Formula	Space group	Theory	Result
orthorhombic Sn3PbSi2	Imm2	HSE06	volume of the conventional unit cell (12 atoms) 365.4 Å³
triclinic Co2Pt2Ni3	P-1	PBEsol	volume of the conventional unit cell (Z = 1) 83.08 Å³
monoclinic Sn2TiS6	C2/m	rVV10	volume of the conventional unit cell 405.1 Å³; number of formula units Z 2
orthorhombic MnPSe	Pmn2_1	HISS	volume of the conventional unit cell (6 atoms) 85.01 Å³; volume per atom 14.17 Å³
Lu2SnCl2	P-3m1	rev-vdW-DF2	volume of the conventional unit cell 132.7 Å³; number of atoms in the cell 5
orthorhombic SrAgZn2Ga	Imm2	PET-OMAD-S (machine-learned potential)	volume of the conventional unit cell (10 atoms) 203.6 Å³
VNi2	Fd-3m	r²SCAN	volume of the conventional unit cell (24 atoms) 278.9 Å³; volume per atom 11.62 Å³
CdSbI	Cmcm	rev-vdW-DF2	volume of the conventional unit cell (12 atoms) 466.6 Å³
orthorhombic Ca2Au3Ga	Pmm2	PET-OMAD-S (machine-learned potential)	volume of the conventional unit cell (6 atoms) 129.0 Å³; volume per atom 21.51 Å³
CsK2Ag3P2	R-3m	r2SCAN+rVV10	volume of the conventional unit cell (hexagonal axes, 24 atoms) 645.8 Å³; volume per atom 26.91 Å³
Mg4La2PtLi	Amm2	r2SCAN+SOC	volume of the conventional unit cell 393.6 Å³; number of atoms in the cell 16
tetragonal Ga2Al4P3As3	P-4m2	PBEsol	volume of the conventional unit cell (12 atoms) 258.3 Å³